Computed values

A neutral F_i center in Ga2In2N5Sc in R3m (30-atom supercell) was studied in DFT-r2SCAN, where its largest atomic shift in the host crystal equals 0.130 angstrom.
ScTiZr4 in P-1 was studied in DFT-r2SCAN, where its Fermi-level DOS projected onto Sc 3d orbitals (per eV per Sc atom) equals 0.64, its Fermi-level DOS projected onto Zr 4d orbitals (per eV per Zr atom) equals 0.66 and its Fermi-level DOS projected onto Ti 3d orbitals (per eV per Ti atom) equals 0.82.
Within DFT-r2SCAN, NRh2Ti4 in Fd-3m is found to have a Fermi-level DOS projected onto Ti 3d orbitals (per eV per Ti atom) of 1.28, a Fermi-level DOS projected onto Rh 4d orbitals (per eV per Rh atom) of 0.60 and a Fermi-level DOS projected onto N 2p orbitals (per eV per N atom) of 0.053.
Within rVV10, MoReS2Te2 in Cm is found to have a bulk modulus B of 48 GPa.
GeSCl in Cm was studied in r2SCAN+rVV10, where its formation energy relative to the convex hull equals 48 meV atom⁻¹, its cohesive energy (E_coh) equals 3.45 eV per atom and its volumetric mass density equals 2.93 g/cm^3.
MnO2Zn in Pmc2_1 was studied in DFT-r2SCAN, where its maximum atomic magnetic moment μ_max equals 3.92 μ_B, its magnetic polarization J equals 0.00 T and its energy of the lowest non-ferromagnetic order relative to the ferromagnetic state equals -129 meV per magnetic atom.
A Fe_V center (site 1 of 3) in HfO8V3 in Pmmm (substituted fraction x = 1/9) was studied in DFT-HSE06, where its DOS near EF (about ±0.4 eV) equals 0.043 states/eV per atom, its spin polarisation of the electronic states near the Fermi level equals 100 %, its cell spin magnetic moment equals 12 μ_B and its maximum site-projected spin moment equals 4.178 μ_B.
Within DFT-r2SCAN, LiGaCl3 in Pnma is found to have an average on-site IFC (Li) of 17 N/m, an average on-site IFC (Ga) of 194 N/m and an average on-site IFC (Cl) of 73 N/m.
Within DFT-r2SCAN, BeTe4Zn3 in I-42m is found to have a no of 2.764 and a refractive index for polarisation parallel to the c-axis of 2.749.
Within r2SCAN+U, CuGaInO4 in R3m is found to have a mean local plus induced spin moment per Cu atom of 1 μ_B.
Mg3O14Si4V2 in C2/c was studied in r2SCAN+U, where its average net Bader charge per Mg atom equals 1.78 e, its average net Bader charge per V atom equals 1.94 e, its average net Bader charge per Si atom equals 3.33 e and its average net Bader charge per O atom equals -1.61 e.
Within r2SCAN+rVV10 with HSE06 band edges, Y2C (0001) deposited on AlN (0001)A (remark: this method failed a lab check: a barrier's change between two metals on one substrate) is found to have a Schottky barrier to the conduction band of 2.54 eV and a Schottky barrier to the valence band of 3.10 eV.
NbV5W6 in Immm was studied in DFT-r2SCAN, where its ρλ product along the least favorable axis equals 7.69 ×10⁻¹⁶ Ω m².
Within r2SCAN+rVV10, FrLa2CuS4 in Cmcm is found to have a volume per atom of 27.3 Å³/atom.
Hf3TiFe8 in R3m was studied in DFT-r2SCAN (remark: doubtful), where its unit cell dimension a equals 4.938 angstrom, its unit-cell parameter c equals 24.19 angstrom, its volumetric mass density equals 10.05 g/cm^3 and its average nearest-neighbor distance equals 2.599 angstrom.
A V_Ga center in hexagonal GaInO3 in P6_3/mmc was studied in r2SCAN with HSE06 band edges, where its ε(−/0) − Ev equals 1.64 eV, its Ec − ε(−/0) equals 1.64 eV, its ε(2−/−) − Ev equals 1.87 eV, its Ec − ε(2−/−) equals 1.41 eV, its ε(3−/2−) − Ev equals 2.26 eV and its Ec − ε(3−/2−) equals 1.02 eV.